First-principles data

## Cu4AgZn2 (space group Immm)
DFT (r2SCAN) results
energy above the convex hull: 76 meV per atom
cohesive energy: 3.05 eV per atom
density of states at the Fermi energy: 0.28 per eV per atom
bare Sommerfeld coefficient: 4.69 mJ/(mol K²)
theoretical density: 8.86 g cm⁻³

## triclinic radium osmium oxide Ra2Os7O18 (space group P-1, triclinic)
DFT (r2SCAN) results
energy above the convex hull: 0.0 meV per atom
cohesive energy: 5.56 eV per atom
density of states at the Fermi energy: 0.31 per eV per atom
bare Sommerfeld coefficient: 19.7 mJ/(mol K²)
theoretical density: 10.23 g cm⁻³
formation energy with SOC: -1.461 eV per atom

## Heusler HfCo2Sn
PBEsol+DMFT results
Sommerfeld coefficient: 24.668 mJ/(mol K²)

## rhombohedral Nd4Si3S12 (space group R3c, rhombohedral)
DFT (r2SCAN) results
vibrational entropy at 50 K: 65 J/(mol K)
vibrational entropy at 100 K: 182 J/(mol K)
vibrational entropy at 200 K: 391 J/(mol K)
vibrational entropy at 298 K: 547 J/(mol K)
vibrational entropy at 600 K: 855 J/(mol K)
vibrational entropy at 1000 K: 1091 J/(mol K)

## tetragonal lutetium zirconium titanium phosphide LuZrTi2P2 (space group I4mm, tetragonal), (001) in-plane biaxial strain of +0.75%
PBEsol+DMFT results
Sommerfeld coefficient: 13.326 mJ/(mol K²)

## cubic intermetallic YbNiCu4 (space group F-43m, cubic)
DFT (r2SCAN) results
energy above the convex hull: 108 meV per atom
cohesive energy: 3.78 eV per atom
density of states at the Fermi energy: 0.58 per eV per atom
bare Sommerfeld coefficient: 8.22 mJ/(mol K²)
theoretical density: 9.82 g cm⁻³
formation energy with SOC: -0.092 eV per atom

## KBi2 (space group Fd-3m)
r²SCAN+rVV10 results
vibrational entropy at 50 K: 42.0 J/(mol K)
vibrational entropy at 100 K: 85.2 J/(mol K)
vibrational entropy at 200 K: 134.7 J/(mol K)
vibrational entropy at 298 K: 164.1 J/(mol K)
vibrational entropy at 600 K: 216.3 J/(mol K)
vibrational entropy at 1000 K: 254.4 J/(mol K)

## YbNi4Ga (space group Cmmm)
DFT (r2SCAN) results
cohesive energy: 4.30 eV per atom
density of states at the Fermi energy: 1.18 per eV per atom
bare Sommerfeld coefficient: 16.68 mJ/(mol K²)
theoretical density: 9.67 g cm⁻³
formation energy with SOC: -0.406 eV per atom

## monoclinic yttrium nickel telluride YNi2Te3 (space group P21/m, monoclinic)
DFT (r2SCAN) results
energy above the convex hull: 144 meV per atom
cohesive energy: 4.04 eV per atom
density of states at the Fermi energy: 0.77 per eV per atom
bare Sommerfeld coefficient: 10.86 mJ/(mol K²)
theoretical density: 6.55 g cm⁻³
formation energy with SOC: -0.658 eV per atom

## SrAgTeF (space group P4/nmm)
DFT (r2SCAN) results
vibrational entropy at 50 K: 29.2 J/(mol K)
vibrational entropy at 100 K: 70.8 J/(mol K)
vibrational entropy at 200 K: 129.2 J/(mol K)
vibrational entropy at 298 K: 166.8 J/(mol K)
vibrational entropy at 600 K: 234.8 J/(mol K)
vibrational entropy at 1000 K: 285.6 J/(mol K)

## Y8C3NSe4 (space group R-3m)
DFT (r2SCAN) results
energy above the convex hull: 4 meV per atom
cohesive energy: 5.98 eV per atom
density of states at the Fermi energy: 0.15 per eV per atom
bare Sommerfeld coefficient: 5.9 mJ/(mol K²)
theoretical density: 5.64 g cm⁻³

## tetragonal intermetallic NiCu4 (space group I4/m, tetragonal), (110) facet, 4.0-Å-thick slab
PBEsol+DMFT results
Sommerfeld coefficient: 10.590 mJ/(mol K²)

## AsSbTeSe glass (atomic ratio As:Sb:Te:Se = 12:19:38:31)
r²SCAN+rVV10 results
remark: a learned potential made the glass
S_vib at T = 300 K: 5.69 k_B per atom
zero-point energy (ZPE): 20.2 meV per atom

## Li4Y5Tl4 (space group I4/m)
DFT (r2SCAN) results
energy above the convex hull: 9 meV per atom
cohesive energy: 3.09 eV per atom
density of states at the Fermi energy: 0.35 per eV per atom
bare Sommerfeld coefficient: 10.7 mJ/(mol K²)
theoretical density: 6.54 g cm⁻³
formation energy with SOC: -0.427 eV per atom

## orthorhombic scandium zirconium nitride Sc2ZrN3 (space group Immm, orthorhombic)
DFT (r2SCAN) results
energy above the convex hull: 0.0 meV per atom
cohesive energy: 6.83 eV per atom
density of states at the Fermi energy: 0.19 per eV per atom
bare Sommerfeld coefficient: 2.70 mJ/(mol K²)
theoretical density: 5.33 g cm⁻³

## cubic Laves phase LaIr2
DFT (r2SCAN) results
energy above the convex hull: 0.0 meV per atom
cohesive energy: 6.84 eV per atom
density of states at the Fermi energy: 0.31 per eV per atom
bare Sommerfeld coefficient: 2.19 mJ/(mol K²)
theoretical density: 15.22 g cm⁻³
formation energy with SOC: -0.775 eV per atom